Calculated properties

## Ga$_{2}$AlBP$_{4}$ in Pm, monoclinic
PET-OMAD-S (machine-learned potential) results
conventional cell volume (Z = 1): 142.4 Å³

## LiScPb in F$\bar{4}$3m, cubic
r2SCANh results
unit cell volume: 306.1 Å³
number of atoms in the cell: 12
volume per atom: 25.51 Å³

## ordered Sc$_{0.6}$In$_{0.4}$N in R$\bar{3}$m, rhombohedral
PET-OMAD-S+D3(BJ) (machine-learned potential) results
volume of the unit cell (hexagonal axes): 342.8 Å³
number of atoms in the cell: 30

## BeZnTe$_{2}$ in Cm, monoclinic
PBEsol results
conventional cell volume (Z = 4): 397.0 Å³
volume per atom: 24.81 Å³

## Ir$_{2}$PdLi$_{3}$ in Cmmm, orthorhombic
PBEsol results
volume of the conventional unit cell (12 atoms): 147.1 Å³

## SnSi$_{2}$CGe$_{2}$ in I$\bar{4}$m2, tetragonal
PET-OMat-S (machine-learned potential) results
cell volume V (12 atoms): 233.0 Å³

## Y$_{4}$Ga$_{2}$Sn$_{5}$ in P2/m, monoclinic
r2SCAN results
cell volume V (11 atoms): 277.0 Å³
volume per atom: 25.18 Å³

## Sn3Pb5 in P-43m
SG4 results
conventional cell volume (Z = 1): 310.0 Å³

## CaNi$_{2}$P$_{4}$ in Fddd, orthorhombic
r2SCAN results
unit cell volume (Z = 8): 903.3 Å³

## Pr$_{2}$Pt$_{2}$In in P4/mbm, tetragonal
PET-OMat-S (machine-learned potential) results
unit cell volume (10 atoms): 245.4 Å³

## Cu$_{7}$In in Fm$\bar{3}$m, cubic
r2SCAN results
unit cell volume (Z = 4): 405.8 Å³
volume per atom: 12.68 Å³

## BaNb$_{2}$O$_{6}$ in P2$_{1}$/c, monoclinic
PBE results
volume of the unit cell (Z = 2): 258.3 Å³

## RhAg$_{3}$Pd$_{2}$ in P4/mmm, tetragonal
MACE-MPA-0 (machine-learned potential) results
unit cell volume: 98.61 Å³
number of atoms in the cell: 6

## LiPdSi in P63/mmc
r2SCAN results
cell volume V (6 atoms): 81.60 Å³

## Ge2SiN4 in Imma
MACE-MPA-0 (machine-learned potential) results
unit cell volume: 267.0 Å³
number of formula units Z: 4

## NaReO$_{3}$ in P2$_{1}$/m, monoclinic
HSE06 results
volume of the unit cell: 221.4 Å³
number of atoms in the cell: 20
volume per atom: 11.07 Å³

## KNaCu2Se2 in P-3m1
HSE06 results
cell volume: 134.4 Å³
number of atoms in the cell: 6
volume per atom: 22.39 Å³

## HfNbCS in P3m1, trigonal
r2SCAN results
unit-cell volume (Z = 4): 228.5 Å³

## SrV$_{4}$O$_{9}$ in P4/n, tetragonal
HSE06 results
volume of the conventional unit cell (Z = 2): 380.2 Å³

## La$_{2}$Zn$_{4}$Ga$_{3}$Si in P$\bar{4}$m2, tetragonal
r2SCAN results
conventional cell volume (10 atoms): 192.9 Å³

## ZrSe in P4/nmm, tetragonal
r2SCAN results
cell volume V (4 atoms): 83.52 Å³
volume per atom: 20.88 Å³

## Bi$_{4}$MgO$_{8}$ in P$\bar{1}$, triclinic
r2SCAN results
volume of the unit cell: 198.0 Å³
number of formula units Z: 1

## CoLa2MnO6 in R-3
WC results
cell volume V (hexagonal axes, 30 atoms): 341.3 Å³

## ordered SnSe$_{0.25}$Te$_{0.75}$ in P4/mmm, tetragonal
rSCAN results
volume of the conventional unit cell: 249.2 Å³
number of atoms in the cell: 8

## GeHf$_{2}$O$_{6}$ in C2, monoclinic
MACE-MPA-0 (machine-learned potential) results
unit cell volume: 313.2 Å³
number of atoms in the cell: 18

## HfMoO$_{5}$ in C2, monoclinic
PBE results
unit-cell volume: 352.6 Å³
number of formula units Z: 4

## Zr$_{4}$AsSe$_{5}$ in C2/m, monoclinic
HSE12 results
conventional cell volume: 468.6 Å³
number of atoms in the cell: 20

## CsSrIrH$_{6}$ in F$\bar{4}$3m, cubic
LDA results
unit-cell volume: 512.6 Å³
number of atoms in the cell: 36

## ScAgZr$_{2}$O$_{6}$ in I$\bar{4}$2m, tetragonal
PBEsol results
volume of the conventional unit cell (20 atoms): 248.5 Å³
volume per atom: 12.42 Å³

## Rb$_{3}$TlBe$_{2}$F$_{8}$ in P$\bar{3}$m1, trigonal
r2SCAN results
unit cell volume: 247.9 Å³
number of formula units Z: 1
volume per atom: 17.71 Å³

## LuCo$_{2}$SiC in Cmcm, orthorhombic
r2SCAN results
volume of the conventional unit cell (20 atoms): 247.4 Å³

## ZnPd$_{2}$In in Fm$\bar{3}$m, cubic
PBEsol results
unit-cell volume (16 atoms): 248.1 Å³